Calculated properties

Q: What does r2SCAN+D3(BJ) give for ZrMo₃S₇Te (P3m1, No. 156)?
A: The unit cell volume is 237.0 Å³ and the number of formula units Z is 1.

Task: estimate the DFT (r2SCAN) result for Ni₃Cu₅ (Cmmm, No. 65).
Answer: unit cell volume (Z = 2) 175.9 Å³

Task: estimate the DFT (LDA) result for TiMoNiAl₅ (Pmm2, No. 25).
Answer: unit-cell volume (Z = 1) 112.8 Å³

Q: What does r2SCAN+rVV10 give for PrNi₂Sb₂ (I4/mmm, No. 139) (remark: not the ground state)?
A: The unit cell volume (Z = 2) is 201.5 Å³ and the volume per atom is 20.15 Å³.

Task: estimate the rVV10 result for InSb₅Te₉ (Cm, No. 8).
Answer: conventional cell volume 1017 Å³ and number of formula units Z 2

Task: estimate the PET-OMat-S (machine-learned potential) result for Be₁₂Ti (I4/mmm, No. 139).
Answer: unit-cell volume (26 atoms) 222.9 Å³

Task: estimate the SOGGA result for B19 TiPd.
Answer: volume of the conventional unit cell 59.80 Å³ and number of atoms in the cell 4

Task: estimate the DFT (r2SCAN) result for Hf₆TaWC₈ (I4/mmm, No. 139).
Answer: conventional cell volume (32 atoms) 383.1 Å³

Q: What does r2SCAN+rVV10 give for Sr3P2F (C2/c)?
A: The unit cell volume is 1256 Å³ and the number of formula units Z is 8.

Q: What does DFT-PBEsol give for ZnSe (P6₃/mmc, No. 194)?
A: The cell volume is 73.83 Å³, the number of atoms in the cell is 4 and the volume per atom is 18.46 Å³.

Task: estimate the DFT (r2SCAN) result for CdHgAs₄ (F222, No. 22).
Answer: volume of the unit cell 618.2 Å³ and number of formula units Z 4

Task: estimate the SevenNet-l3i5 (machine-learned potential) result for Mg₃GaC (Pm-3m, No. 221).
Answer: volume of the unit cell 85.87 Å³ and number of atoms in the cell 5

Task: estimate the SevenNet-l3i5 (machine-learned potential) result for CaAgZnSi₂ (C2, No. 5).
Answer: volume of the unit cell 560.8 Å³ and number of atoms in the cell 30

Task: estimate the DFT (r2SCAN) result for MgFe₂O₄ (Imma, No. 74).
Answer: unit cell volume 290.6 Å³, number of atoms in the cell 28 and volume per atom 10.38 Å³

Task: estimate the DFT (r2SCAN) result for BaTi₂As₂O (P4/mmm, No. 123).
Answer: unit cell volume 120.1 Å³, number of atoms in the cell 6 and volume per atom 20.02 Å³

Task: estimate the PET-OMat-S (machine-learned potential) result for Sr₄Mg₅La (P4/mmm, No. 123).
Answer: volume of the conventional unit cell 352.9 Å³ and number of atoms in the cell 10

Task: estimate the r2SCAN+U+rVV10 result for Tl₆Mn₃Br₁₄ (P1, No. 1).
Answer: cell volume (Z = 2) 1461 Å³

Q: What does rVV10 give for C₄H₅N₃O₅ (P-1, No. 2)?
A: The unit cell volume is 322.3 Å³, the number of formula units Z is 2 and the volume per atom is 9.480 Å³.

Q: What does SevenNet-l3i5 (machine-learned potential) give for CaGeO3 (R-3c)?
A: The unit cell volume (hexagonal axes) is 449.4 Å³, the number of atoms in the cell is 30 and the volume per atom is 14.98 Å³.

Task: estimate the hybrid DFT (HSE06) result for Ca₈N₂Sb₂TeSe (Amm2, No. 38).
Answer: unit cell volume 712.9 Å³ and number of atoms in the cell 28

Task: estimate the BEEF-vdW result for VSe (P-6m2).
Answer: unit cell volume (Z = 1) 31.52 Å³ and volume per atom 15.76 Å³

Task: estimate the GAM result for CrCu₄In (F-43m, No. 216).
Answer: unit cell volume (Z = 4) 358.2 Å³ and volume per atom 14.92 Å³

Q: What does DFT (r2SCAN) give for Ga₈As₇P (F-43m, No. 216)?
A: The conventional cell volume is 1435 Å³ and the number of formula units Z is 4.

Task: estimate the DFT (r2SCAN) result for delafossite AgAlO2 (R-3m).
Answer: conventional cell volume (hexagonal axes, 12 atoms) 132.0 Å³

Q: What does RPBE give for ThCr2Si2-type BaPd₂As₂?
A: The cell volume V (Z = 2) is 224.3 Å³.

Q: What does DFT (r2SCAN) give for Mg₃HgO₄ (Cmmm, No. 65)?
A: The volume of the conventional unit cell is 171.8 Å³, the number of formula units Z is 2 and the volume per atom is 10.74 Å³.

Q: What does vdW-DF3-opt1 give for Ba4SnGeSeS7 (P1)?
A: The cell volume is 395.2 Å³ and the number of atoms in the cell is 14.

Task: estimate the hybrid DFT (HSE06) result for Nb2Al3Pt3 (Pmmn).
Answer: cell volume (16 atoms) 249.4 Å³

Task: estimate the WC result for WRh₄ (I4/m, No. 87).
Answer: cell volume V 140.3 Å³ and number of formula units Z 2

Q: What does DFT-PBE give for K₂NaScF₆ (P4/mmm, No. 123)?
A: The cell volume (Z = 1) is 161.0 Å³.

Task: estimate the DFT (r2SCAN) result for Sb₂S₂Te (I4/mmm, No. 139).
Answer: cell volume V 256.7 Å³ and number of formula units Z 2

Q: What does DFT (r2SCAN) give for LaHgMo2O8 (P-1)?
A: The unit cell volume is 442.8 Å³, the number of atoms in the cell is 24 and the volume per atom is 18.45 Å³.